DFT results

When V3Pt5 (space group P4/mmm) is calculated with DFT (r2SCAN), the volume of the conventional unit cell (8 atoms) is 114.7 Å³.
When Zr5Al3 (space group I4/mcm) is calculated with DFT-PBEsol, the unit cell volume is 641.6 Å³ and the number of atoms in the cell is 32.
When LiFeAs (lithium iron arsenide) (space group P4/nmm) is calculated with DFT-PBE, the unit cell volume (Z = 2) is 87.47 Å³ and the volume per atom is 14.58 Å³.
We ran Tersoff (force field) on Si3C (space group Imm2) and found that its unit-cell volume (Z = 4) is 232.2 Å³.
We ran r2SCAN+SOC on ZrGe₃ (space group Cmcm) and found that its volume of the conventional unit cell (16 atoms) is 293.6 Å³.
When La₁₂Y₃Sc (space group P4/mmm) is calculated with DFT (r2SCAN), the unit cell volume is 590.4 Å³ and the number of atoms in the cell is 16.
When CaTaO2N (space group Pmc21) is calculated with r2SCAN0, the unit cell volume (20 atoms) is 242.6 Å³.
When In₂PbBi₂ (space group C2/m) is calculated with DFT (r2SCAN), the cell volume (20 atoms) is 605.2 Å³ and the volume per atom is 30.26 Å³.
When ScPdPt₆ (space group P4/mmm) is calculated with DFT (r2SCAN), the unit cell volume is 123.8 Å³ and the number of atoms in the cell is 8.
When LaIr₃Pt₂ (space group P6/mmm) is calculated with hybrid DFT (HSE06), the unit cell volume (Z = 1) is 107.1 Å³.
We ran PET-MAD-S 1.6 (machine-learned potential) on AgIn₃As₂S₂ (space group P4̄m2) and found that its conventional cell volume (8 atoms) is 211.9 Å³.
When MgZn₂S₃ (space group I4̄m2) is calculated with WC, the unit cell volume is 248.9 Å³ and the number of atoms in the cell is 12.
When ScAlGe (space group P2₁/m) is calculated with DFT (LDA), the unit cell volume (Z = 2) is 102.5 Å³.
We ran SevenNet-l3i5 (machine-learned potential) on CaMnAsH (space group P4/nmm) and found that its unit-cell volume is 135.6 Å³, its number of formula units Z is 2 and its volume per atom is 16.95 Å³.
When WTe₂ (tungsten(IV) telluride) (space group C2/m) is calculated with r2SCAN+rVV10, the cell volume is 318.5 Å³ and the number of atoms in the cell is 12.
When Zr₃In (space group P6₃/mmc) is calculated with DFT (r2SCAN), the cell volume (8 atoms) is 179.6 Å³.
We ran DFT (r2SCAN) on ScNi₄As₂ (space group P4₂/mnm) and found that its volume of the unit cell is 184.2 Å³, its number of formula units Z is 2 and its volume per atom is 13.16 Å³.
When hexagonal LiO (space group P63/mmc) is calculated with DFT-PBEsol, the unit-cell volume is 63.93 Å³ and the number of atoms in the cell is 8.
We ran r2SCAN+rVV10 on BaPbBr₄ (space group Pmc2₁) and found that its unit cell volume (Z = 2) is 383.4 Å³.
When BaSiF (space group R3̄m) is calculated with DFT (r2SCAN), the cell volume V (hexagonal axes) is 414.5 Å³, the number of atoms in the cell is 18 and the volume per atom is 23.03 Å³.
We ran hybrid DFT (HSE06) on Fe₄Sb₄Se₃S (space group P1) and found that its unit-cell volume (12 atoms) is 206.7 Å³.
When ScHf₂VC₄ (space group P2/m) is calculated with DFT (r2SCAN), the cell volume (8 atoms) is 92.14 Å³ and the volume per atom is 11.52 Å³.
We ran r2SCAN+rVV10 on GaAlSb₂ (space group P3m1) and found that its unit cell volume is 115.8 Å³, its number of atoms in the cell is 4 and its volume per atom is 28.94 Å³.
We ran r2SCAN+rVV10 on CdZn₂In₂O₆ (space group R3m) and found that its unit cell volume (hexagonal axes) is 439.5 Å³, its number of formula units Z is 3 and its volume per atom is 13.32 Å³.
We ran DFT (r2SCAN) on Nb₂MoSi₂ (space group C2/m) and found that its cell volume V (Z = 4) is 315.8 Å³.
When Pt2CdGa2 (space group P-3m1) is calculated with WC, the volume of the conventional unit cell is 88.35 Å³, the number of atoms in the cell is 5 and the volume per atom is 17.67 Å³.
We ran DFT (r2SCAN) on Cu₃AgIn (space group Cm) and found that its conventional cell volume (10 atoms) is 145.6 Å³.
We ran PBEsol, at 300 K with vibrations, on the crystal relaxed again in that on cementite (triiron carbide) (space group Pnma) and found that its unit cell volume (Z = 4) is 145.4 Å³.
When HgZnSe₂ (space group P6₃mc) is calculated with PET-OMat-S (machine-learned potential), the unit-cell volume is 216.7 Å³ and the number of formula units Z is 2.
We ran DFT (r2SCAN) on Sc₃SbO₇ (space group C222₁) and found that its volume of the conventional unit cell is 506.0 Å³ and its number of formula units Z is 4.
We ran r2SCAN+rVV10 on RbAg₂IrBr₈ (space group P1̄) and found that its cell volume is 345.4 Å³, its number of atoms in the cell is 12 and its volume per atom is 28.78 Å³.
When Y₂Sc₂CSn₂ (space group I4/mmm) is calculated with rVV10, the unit cell volume is 328.3 Å³ and the number of atoms in the cell is 14.